Computed values

Task: estimate the r2SCAN+DMFT at 600 K with a fixed double counting result for Mn1 Ta7 Ti4 (space group P4/mmm, No. 123).
Answer: magnetic-ion character at the poorer band edge in DMFT, set to 0 if gapless or if a wide band determines the gap 0.00 %